LiCl(100) [Fm-3m]/Si(100) [Fd-3m] by r²SCAN+rVV10 with HSE06 band edges → valence band offset ΔE_v (positive if lower in Si) -3.64 eV, conduction band offset ΔE_c (positive if lower in Si) 3.14 eV
AgAlSe2(101) [I-42d]/MoSe2(0001) [P6_3/mmc] by r²SCAN+rVV10 with HSE06 band edges → valence band offset ΔE_v (positive if lower in MoSe2) -0.520 eV, conduction band offset ΔE_c (positive if lower in MoSe2) 0.390 eV
YOF(0001) [R-3m]/AgCuS(001) [Cmcm] by r²SCAN+rVV10 with HSE06 band edges → valence band offset ΔE_v (positive if lower in AgCuS) -2.28 eV, conduction band offset ΔE_c (positive if lower in AgCuS) 3.25 eV
R-3m Bi2Se3(0001) on R3m MoS2(0001) by r²SCAN+rVV10 with HSE06 band edges → valence band offset ΔE_v (positive if lower in MoS2) -0.15 eV
Fm-3m Na2O(110) on Pm-3m CsBr(110), fit 2 by r²SCAN+rVV10 with HSE06 band edges → valence band offset ΔE_v (positive if lower in CsBr) 1.62 eV, conduction band offset ΔE_c (positive if lower in CsBr) -0.353 eV
F-43m AlAs(110) on Pnma LaGaO3(100) by r²SCAN+rVV10 with HSE06 band edges → valence band offset ΔE_v (positive if lower in LaGaO3) 3.81 eV, conduction band offset ΔE_c (positive if lower in LaGaO3) 0.29 eV
ZnSe(100) [F-43m]/GaP(100) [F-43m], fit 2 by r²SCAN+rVV10 with dielectric-dependent hybrid r²SCAN band edges → valence band offset ΔE_v (positive if lower in GaP) -0.31 eV
4H SiC(0001)A/LiRhO2(0001) [R-3m] by r²SCAN+rVV10 with HSE06 band edges → valence band offset ΔE_v (positive if lower in LiRhO2) 1.87 eV, conduction band offset ΔE_c (positive if lower in LiRhO2) 1.63 eV
Sc2S3(001) [Fddd]/Cs2O(0001) [R-3m] by r²SCAN+rVV10 with HSE06 band edges → valence band offset ΔE_v (positive if lower in Cs2O) -1.20 eV, conduction band offset ΔE_c (positive if lower in Cs2O) -1.54 eV
YPtSb(110) [F-43m]/CdTe(110) [F-43m] by r²SCAN+rVV10 with HSE06 band edges → valence band offset ΔE_v (positive if lower in CdTe) 1.60 eV, conduction band offset ΔE_c (positive if lower in CdTe) 0.95 eV
La2O2S(0001) [P-3m1]/MgBe2N2(0001) [P-3m1] by r²SCAN+rVV10 with HSE06 band edges → valence band offset ΔE_v (positive if lower in MgBe2N2) -1.33 eV, conduction band offset ΔE_c (positive if lower in MgBe2N2) -2.67 eV
K2O(111) [Fm-3m]/SnSe2(0001) [P-3m1] by r²SCAN+rVV10 with HSE06 band edges → valence band offset ΔE_v (positive if lower in SnSe2) 0.444 eV, conduction band offset ΔE_c (positive if lower in SnSe2) 2.39 eV
RbErS2(0001) [R-3m]/La2Zr2O7(110) [Fd-3m] by r²SCAN+rVV10 with HSE06 band edges (remark: 4f levels left out) → valence band offset ΔE_v (positive if lower in La2Zr2O7) 2.23 eV, conduction band offset ΔE_c (positive if lower in La2Zr2O7) -0.16 eV
AlInP2(100) [P-4m2] [zincblende (110)]/Si3Ge(112) [P-4m2] [diamond structure (110)], fit 2 by HSE (remark: not checked against measurements) → valence band offset ΔE_v (positive if lower in Si3Ge) -0.81 eV, conduction band offset ΔE_c (positive if lower in Si3Ge) 0.54 eV
SiSe2(010) [Ibam]/ZrO2(110) [Fm-3m] by r²SCAN+rVV10 with HSE06 band edges → valence band offset ΔE_v (positive if lower in ZrO2) -0.0993 eV, conduction band offset ΔE_c (positive if lower in ZrO2) -2.44 eV
ThOTe(001) [P4/nmm]/SnO2(110) [P4_2/mnm] by r²SCAN+rVV10 with HSE06 band edges → valence band offset ΔE_v (positive if lower in SnO2) 2.86 eV, conduction band offset ΔE_c (positive if lower in SnO2) 0.551 eV